Computed values

BEEF-vdW gives the zirconium chloride ZrCl3 (P63/mcm, hexagonal) a spin moment of Zr of 0.00 μB.